DFT results

Crystal, Symmetry, Method, Remark, Result
hexagonal Al2FeSc6, P-62m, r2SCAN meta-GGA, -, net magnetic moment 0.78 μB/formula unit
trigonal BaK2O2, P-3m1, r2SCAN+rVV10, -, total magnetic moment per formula unit 0.00 μB
Mn4HgGaC2, P-6m2, BEEF-vdW, another spin order may be lower, magnetic moment 8.63 μB per formula unit
tetragonal NiCl2F2, P4/mbm, r2SCAN+U+rVV10, -, total spin moment 0.00 μB/formula unit
TiAlAs2, P3m1, r2SCAN+rVV10, the magnetic order is undecided, magnetic moment 0.00 μB per formula unit
cubic Pb3La4, I-43d, r2SCAN+rVV10, -, net moment 0.00 μB per formula unit
orthorhombic Ni2O3, Cmcm, DFT (PBEsol), another spin order may be lower, net moment 1.84 μB/formula unit
hexagonal ZnCuSr2Si2, P-6m2, DFT (PBEsol), -, net moment 0.00 μB/formula unit
monoclinic Sn2Au5, C2/c, r2SCAN meta-GGA, -, total magnetic moment 0.00 μB per formula unit
triclinic Nb2TeSe3I4, P1, r2SCAN+D4, -, magnetic moment 0.00 μB/formula unit
triclinic PbSbF7, P-1, r2SCAN+rVV10, -, total magnetic moment per formula unit 0.00 μB
tetragonal CuRhNi4Mn2, I4/mmm, DFT (PBE), -, magnetic moment 7.99 μB per formula unit
K2AgCdBr6, P21/c, r2SCAN+rVV10, -, total magnetic moment 0.00 μB per formula unit
orthorhombic ZnCd2Se3, Imm2, r2SCAN+rVV10, -, total spin moment 0.00 μB per formula unit
trigonal CuLi5Te3, P3m1, HSEsol, -, magnetic moment 0.00 μB/formula unit
hexagonal Mn2Si, P-62m, r2SCAN meta-GGA, -, total spin moment per formula unit 5.99 μB
CdMnSn, P4/nmm, r2SCAN+rVV10, not the ground state, magnetic moment 0.00 μB per formula unit
orthorhombic BeCaPN3, Pna2_1, r2SCAN meta-GGA, -, total spin moment 0.00 μB per formula unit
monoclinic Ni3PdCo2, C2/m, DFT (PBEsol), another spin order may be lower, total spin moment 5.72 μB per formula unit
orthorhombic RuTa3, Immm, r2SCAN meta-GGA, -, total magnetic moment per formula unit 0.00 μB
hexagonal InY4N3, P6_3/mmc, r2SCAN meta-GGA, -, net magnetic moment 0.00 μB/formula unit
tetragonal Ru2YMg2, I4/mmm, DFT (PBEsol), other calculations of this phase find no net moment, magnetic moment per formula unit 0.86 μB
tetragonal Ni4Fe3Co, P4/mmm, r2SCAN meta-GGA, -, total magnetic moment 13.24 μB/formula unit
monoclinic TiGe2O6, C2, HSE06 hybrid DFT, -, magnetic moment per formula unit 0.00 μB
orthorhombic Co5U2B4, Fmmm, r2SCAN meta-GGA, -, magnetic moment 4.28 μB per formula unit
hexagonal Pd2Sr3P3, P-62m, r2SCAN meta-GGA, -, total magnetic moment per formula unit 0.00 μB
tetragonal Zn4KAs3, P4/mmm, r2SCAN meta-GGA, -, net moment per formula unit 0.00 μB
MnSc14HfO24, P-1, r2SCAN meta-GGA, the magnetic order is undecided, magnetic moment per formula unit 5.00 μB
monoclinic WTl2O4, C2/m, r2SCAN meta-GGA, -, total magnetic moment 0.00 μB per formula unit
cubic BiPtK, P2_13, r2SCAN meta-GGA, -, total magnetic moment per formula unit 0.00 μB
cubic RuYBa2O6, Fm-3m, r2SCAN meta-GGA, -, magnetic moment 0.00 μB per formula unit
FeB-type MnB, Pnma, DFT (PBE), -, total magnetic moment 1.78 μB/formula unit